{"formula": "LiHgB2C2", "sg": "P-3m1", "xc": "rVV10", "volume of the conventional unit cell [Å³]": 65.05, "number of formula units Z": 1}
{"formula": "beta-HgS", "sg": "F-43m", "xc": "PET-OMat-S (machine-learned potential)", "volume of the conventional unit cell (Z = 4) [Å³]": 215.8, "volume per atom [Å³]": 26.98}
{"formula": "zincblende boron monoarsenide", "xc": "PET-OMat-S (machine-learned potential)", "volume of the conventional unit cell (8 atoms) [Å³]": 111.8}
{"formula": "RuSb", "sg": "#62", "xc": "DFT-PBEsol", "volume of the conventional unit cell (Z = 4) [Å³]": 145.0, "volume per atom [Å³]": 18.12}
{"formula": "silver(I) selenite", "sg": "#14", "xc": "hybrid DFT (HSE06)", "volume of the conventional unit cell [Å³]": 371.5, "number of formula units Z": 4, "volume per atom [Å³]": 15.48}
{"formula": "In4AlN4As", "sg": "Imm2", "xc": "DFT (r2SCAN)", "volume of the conventional unit cell [Å³]": 333.0, "number of atoms in the cell": 20}
{"formula": "HfZr2Ag", "sg": "#123", "xc": "DFT (r2SCAN)", "volume of the conventional unit cell (4 atoms) [Å³]": 85.51, "volume per atom [Å³]": 21.38}
{"formula": "Sc4Ni3In", "sg": "#12", "xc": "MACE-MPA-0 (machine-learned potential)", "volume of the conventional unit cell [Å³]": 281.4, "number of atoms in the cell": 16, "volume per atom [Å³]": 17.59}
{"formula": "ordered Cd0.5Zn0.5Te", "sg": "#160", "xc": "MACE-MPA-0 (machine-learned potential)", "volume of the conventional unit cell (hexagonal axes, 12 atoms) [Å³]": 398.8}
{"formula": "Hg2SiO4", "sg": "Pnma", "xc": "hybrid DFT (HSE06)", "volume of the conventional unit cell (28 atoms) [Å³]": 457.5}
{"formula": "ordered BiSbS1.5Te1.5", "sg": "#166", "xc": "HSE06+D3(BJ)", "volume of the conventional unit cell (hexagonal axes) [Å³]": 821.4, "number of atoms in the cell": 30, "volume per atom [Å³]": 27.38}
{"formula": "BaClI", "sg": "#129", "xc": "PBE+D3(BJ)", "volume of the conventional unit cell [Å³]": 215.0, "number of formula units Z": 2}